Task: estimate the DFT-r2SCAN result for CaPt$_{2}$Al (P6$_{3}$/mmc).
Answer: energy of formation -1.0 eV/atom

Q: What does r2SCAN+rVV10 give for FrRbH$_{2}$ (P4/mmm)?
A: The energy of formation is -0.2 eV/atom.

Task: estimate the SevenNet-l3i5 (machine-learned potential) result for Ti$_{2}$Sn$_{3}$S$_{6}$Se$_{4}$ (C2/m) (remark: doubtful: it includes the strain energy of another functional's geometry).
Answer: energy of formation -0.7 eV/atom

Q: What does r2SCAN+rVV10 give for RbPb$_{2}$NpBr$_{8}$ (P2/m)?
A: The energy of formation is -1.4 eV/atom.

Task: estimate the DFT-r2SCAN result for Ti$_{4}$AuGaC$_{2}$ (P$\bar{6}$m2).
Answer: energy of formation -0.8 eV/atom

Q: What does DFT-PBEsol give for ordered Ga$_{0.25}$Al$_{0.75}$As$_{0.25}$P$_{0.5}$Sb$_{0.25}$ (Amm2)?
A: The energy of formation is -0.3 eV/atom.

Q: What does MS2 give for YbRh$_{3}$B$_{2}$ (P6/mmm) (remark: doubtful: it includes the strain energy of another functional's geometry)?
A: The energy of formation is -0.7 eV/atom.

Q: What does DFT-r2SCAN give for double perovskite barium yttrium ruthenium oxide?
A: The energy of formation is -2.8 eV/atom.

Q: What does PET-MAD-S 1.6+D3(BJ) (machine-learned potential) give for ordered Ge$_{0.2}$Si$_{0.8}$C (I$\bar{4}$m2)?
A: The energy of formation is -0.2 eV/atom.

Task: estimate the DFT-PBE result for RbBi$_{2}$ (Fd$\bar{3}$m).
Answer: energy of formation -0.3 eV/atom

Task: estimate the BLYP result for Zr$_{3}$W$_{2}$ (I4/mmm).
Answer: energy of formation 0.1 eV/atom

Task: estimate the DFT-HSE06 result for FrRb$_{2}$TaTe$_{4}$ (P$\bar{4}$2m) (P222 site ordering, fraction of unlike pairs = 67%).
Answer: energy of formation -0.9 eV/atom

Task: estimate the DFT-r2SCAN result for V$_{2}$Ni$_{9}$Cu (P4/mmm).
Answer: energy of formation -0.1 eV/atom

Task: estimate the DFT-PBEsol result for Sc$_{5}$AgSeS$_{7}$ (R3m).
Answer: energy of formation -1.7 eV/atom

Task: estimate the DFT-PBEsol result for OsAlO$_{4}$ (P2$_{1}$/c) (remark: doubtful).
Answer: energy of formation -1.9 eV/atom

Q: What does r2SCAN+U give for NiMn5(PO4)6 (R3)?
A: The energy of formation is -2.2 eV/atom.

Task: estimate the DFT-r2SCAN result for ScInN (Pmmn).
Answer: energy of formation -1.4 eV/atom

Task: estimate the DFT (LDA) result for Cu$_{2}$SnBr$_{6}$ (R$\bar{3}$).
Answer: energy of formation -0.7 eV/atom

Q: What does PBEsol+D3 give for CsBaCl3 (P4/mbm)?
A: The energy of formation is -2.6 eV/atom.

Q: What does DFT-r2SCAN give for HfNb2Ru3N6 (P312)?
A: The energy of formation is -0.5 eV/atom.

Q: What does DFT-r2SCAN give for K1 Po2 Y1 (P63/mmc, no. 194)?
A: The energy of formation is -1.4 eV/atom.

Task: estimate the DFT (LDA) result for ordered SrSn$_{2}$Te$_{0.5}$S$_{2.5}$ (C2).
Answer: energy of formation -1.1 eV/atom

Task: estimate the DFT-HSE06 result for Sc$_{3}$Pd$_{2}$Al$_{4}$ (P$\bar{6}$).
Answer: energy of formation -0.9 eV/atom

Task: estimate the r2SCAN+rVV10 result for C$_{5}$H$_{2}$Br$_{2}$S$_{3}$ (P2$_{1}$/c).
Answer: energy of formation 0.2 eV/atom

Q: What does DFT-r2SCAN give for Ba$_{4}$PbSbO$_{8}$ (Cmmm)?
A: The energy of formation is -2.4 eV/atom.

Task: estimate the DFT-r2SCAN result for Ca$_{3}$Pt$_{8}$Sb (R3m).
Answer: energy of formation -0.8 eV/atom

Task: estimate the DFT-r2SCAN result for Pt$_{2}$AsO$_{6}$ (P4$_{2}$/mnm).
Answer: energy of formation -0.8 eV/atom

Task: estimate the DFT-r2SCAN result for LaMg$_{2}$GaSn (I4mm).
Answer: energy of formation -0.5 eV/atom

Q: What does DFT-r2SCAN give for CaAu$_{3}$Si$_{2}$ (C2/m)?
A: The energy of formation is -0.4 eV/atom.

Task: estimate the PET-OMat-S (machine-learned potential) result for SrRu$_{2}$GeAs (I4mm).
Answer: energy of formation -0.6 eV/atom

Task: estimate the DFT-r2SCAN result for Ba$_{3}$Sr$_{4}$Ge$_{13}$ (Cmcm).
Answer: energy of formation -0.6 eV/atom

Q: What does DFT-PBEsol give for AuAlS$_{2}$ (P3m1)?
A: The energy of formation is -0.6 eV/atom.